Calculated properties

Calculations on Y2CoIn8 (P4/mmm) with r2SCAN yield a unit cell volume (Z = 1) of 252.1 Å³.

With HSE12s, we obtain for Zr₄V₄Sn₃Ge (zirconium vanadium tin germanide) (No. 107) a cell volume V of 448.6 Å³ and a number of formula units Z of 2.

With PBE, we obtain for IrNiGe₂ (iridium nickel germanide) (No. 31) a unit cell volume (8 atoms) of 120.2 Å³.

With MS-B86bl, we obtain for the Au-Cu compound AuCu₅ (No. 189) a unit cell volume (Z = 1) of 74.75 Å³.

Calculations on YScB₄ (yttrium scandium boride) (No. 191) with PBEsol yield a conventional cell volume (Z = 1) of 64.73 Å³ and a volume per atom of 10.79 Å³.

Calculations on HfTi2 (P-6m2) with MACE-MPA-0 (machine-learned potential) yield a unit-cell volume of 55.45 Å³ and a number of formula units Z of 1.

Calculations on w-boron nitride (No. 186) with PBE yield a unit cell volume (Z = 2) of 23.92 Å³.

Calculations on Pd5Ag (C2/m) with HSE06 yield a unit-cell volume of 184.5 Å³ and a number of atoms in the cell of 12.

Calculations on Pb₂MnTeO₆ (No. 139) with PBE+U yield a unit cell volume (Z = 2) of 274.6 Å³.

Calculations on Pt2S3Te (P3m1) with LDA (remark: doubtful: it relaxed to a cell whose proportions differ from the given one's by over 8%) yield a unit-cell volume of 109.5 Å³ and a number of formula units Z of 1.

With r2SCAN, we obtain for rocksalt sodium bromide (No. 225) a conventional cell volume (Z = 4) of 208.7 Å³.

With PBE, we obtain for Sb2O3 (Ama2) a unit cell volume of 449.2 Å³, a number of formula units Z of 4 and a volume per atom of 22.46 Å³.

With r2SCAN, we obtain for orthorhombic cobalt diselenide (No. 58) a unit cell volume of 104.5 Å³, a number of formula units Z of 2 and a volume per atom of 17.41 Å³.

Calculations on HfMo₂N₂ (hafnium molybdenum nitride) (No. 71) with vdW-DF3-opt1 yield a unit cell volume (10 atoms) of 118.3 Å³.

With PBEsol, we obtain for AlSc₆InN₈ (aluminum scandium indium nitride) (No. 12) a unit cell volume of 353.9 Å³ and a number of formula units Z of 2.

Calculations on ZrIr4Ga (F-43m) with LDA yield a unit-cell volume (24 atoms) of 380.8 Å³ and a volume per atom of 15.87 Å³.

Calculations on the Ni-Ir-Sn compound NiIrSn₂ (No. 58) with r2SCAN yield a unit cell volume (8 atoms) of 147.4 Å³.

Calculations on SrFe2As2 (I4/mmm) with rVV10 yield a volume of the unit cell of 192.5 Å³, a number of formula units Z of 2 and a volume per atom of 19.25 Å³.

With PET-OMat-S (machine-learned potential), we obtain for Co5PdNi6 (Cmmm) a volume of the unit cell (24 atoms) of 269.7 Å³ and a volume per atom of 11.24 Å³.

With r2SCAN+SOC, we obtain for CaCuPtSi₂ (calcium copper platinum silicide) (No. 119) a unit cell volume of 167.1 Å³ and a number of atoms in the cell of 10.

Calculations on LiBO2 (R-3m) with r2SCAN yield a unit cell volume (hexagonal axes, 12 atoms) of 73.08 Å³.

Calculations on Zr₃N (zirconium nitride) (No. 182) with PBEsol yield a conventional cell volume of 141.9 Å³, a number of formula units Z of 2 and a volume per atom of 17.74 Å³.

Calculations on Ag (Im-3m) with r2SCAN yield a cell volume (2 atoms) of 34.91 Å³.

With PET-OMat-S (machine-learned potential), we obtain for Li₃AcAs₂ (lithium actinium arsenide) (No. 12) a conventional cell volume of 247.2 Å³ and a number of atoms in the cell of 12.

With r2SCAN, we obtain for LiNi₃O₄ (lithium nickel oxide) (No. 2) a unit cell volume (16 atoms) of 138.9 Å³ and a volume per atom of 8.680 Å³.

Calculations on Al₅As₄Sb (No. 82) with PBEsol yield a volume of the conventional unit cell (20 atoms) of 481.6 Å³.

Calculations on KLi₄TaO₅ (potassium lithium tantalum oxide) (No. 2) with SevenNet-0 (machine-learned potential) yield a volume of the unit cell (22 atoms) of 249.2 Å³.

Calculations on Hg8Se3Te5 (P3m1) with r2SCAN yield a cell volume V of 534.2 Å³ and a number of formula units Z of 1.

With PET-OMAD-S (machine-learned potential), we obtain for Mg₂Si₂AsP₃ (No. 5) a conventional cell volume of 341.1 Å³ and a number of formula units Z of 2.

Calculations on Fr₃P₂ (francium phosphide) (No. 15) with r2SCAN+rVV10 yield a cell volume V (Z = 4) of 794.4 Å³.

With MACE-MPA-0 (machine-learned potential), we obtain for the Ir-Rh-Zn-Ga compound IrRhZnGa (No. 216) a unit cell volume (16 atoms) of 222.5 Å³ and a volume per atom of 13.91 Å³.

Calculations on the Ac-Hg-In-Ga compound Ac₂Hg₂InGa₅ (No. 115) with r2SCAN yield a unit cell volume of 234.3 Å³ and a number of atoms in the cell of 10.